Calculated properties

| crystal | symmetry | theory | result |
|---|---|---|---|
| LiGaOS | Pmc21 | DFT (r2SCAN) | volume of the unit cell 124.1 Å³; number of formula units Z 2; volume per atom 15.51 Å³ |
| tetragonal Cs4 F5 Tl1 | #79 | WC | volume of the unit cell (20 atoms) 508.7 Å³ |
| TlBiS2 | R-3m | revPBE | volume of the unit cell (hexagonal axes) 349.1 Å³; number of atoms in the cell 12; volume per atom 29.09 Å³ |
| monoclinic As1 Mg1 P1 Sn1 | #9 | DFT (r2SCAN) | volume of the unit cell 419.8 Å³; number of atoms in the cell 16 |
| hexagonal Co3 Mo2 Ni1 | #187 | MACE-MPA-0 (machine-learned potential) | volume of the unit cell (Z = 1) 74.93 Å³ |
| cubic As | #221 | DFT-PBEsol | volume of the unit cell 19.53 Å³; number of atoms in the cell 1 |
| triclinic Au1 F6 Ga1 Si1 | #1 | DFT (r2SCAN) | volume of the unit cell 1133 Å³; number of atoms in the cell 72 |
| orthorhombic Nb2 Se4 Sr1 | #59 | DFT (r2SCAN) | volume of the unit cell 673.7 Å³; number of formula units Z 4 |
| triclinic Ba1 I6 Ru1 | #2 | DFT (r2SCAN) | volume of the unit cell 2863 Å³; number of formula units Z 8 |
| AgSn2 | C2/m | DFT (LDA) | volume of the unit cell 271.7 Å³; number of formula units Z 4 |
| Mg2SnSiN4 | I-4 | SevenNet-0 (machine-learned potential) | volume of the unit cell 200.9 Å³; number of formula units Z 2 |
| orthorhombic CuGeO3 | #51 | PBE0 | volume of the unit cell (Z = 2) 130.7 Å³; volume per atom 13.07 Å³ |
| Li2MgI4 | Cmmm | PET-OMAD-S+D3(BJ) (machine-learned potential) | volume of the unit cell 377.8 Å³; number of atoms in the cell 14 |
| monoclinic Li2 Pt1 S3 | #12 | r²SCAN+rVV10 | volume of the unit cell 390.0 Å³; number of formula units Z 4 |
| monoclinic Al1 S3 Sr2 | #4 | DFT (r2SCAN) | volume of the unit cell (Z = 12) 1902 Å³; volume per atom 26.41 Å³ |
| tetragonal Cu2 Ge1 Mg1 Te4 | #121 | HSE06+D3 | volume of the unit cell (Z = 2) 434.4 Å³ |
| rhombohedral As3 In8 P1 Sb4 | #160 | DFT (r2SCAN) | volume of the unit cell (hexagonal axes, 48 atoms) 1509 Å³ |
| tetragonal Ir8 Rh1 | #139 | MACE-MPA-0 (machine-learned potential) | volume of the unit cell 257.7 Å³; number of atoms in the cell 18 |
| V2WCr | Immm | DFT-PBEsol | volume of the unit cell 105.0 Å³; number of formula units Z 2 |
| monoclinic Rb1 Sc5 Te8 | #12 | PET-OMat-S (machine-learned potential) | volume of the unit cell (Z = 2) 906.7 Å³ |
| orthorhombic Gd2 P6 Pd6 Sr1 | #71 | PBE+U | volume of the unit cell (30 atoms) 518.4 Å³ |
| monoclinic Ag2 Fe1 O12 P3 Zn2 | #15 | r²SCAN+U | volume of the unit cell 884.8 Å³; number of atoms in the cell 80 |
| rhombohedral As2 B7 N2 P3 | #160 | DFT-PBEsol | volume of the unit cell (hexagonal axes, 42 atoms) 444.4 Å³ |
| monoclinic Cu1 Ga1 S1 Te1 | #9 | DFT-PBEsol | volume of the unit cell (16 atoms) 354.3 Å³ |